DFT results

- Rh2TiSn [Fm-3m]: r2SCAN unit cell volume 251.2 Å³, number of formula units Z 4
- ZnGa2SiS6 [C2]: r2SCAN+rVV10 volume of the conventional unit cell 1688 Å³, number of formula units Z 8, volume per atom 21.10 Å³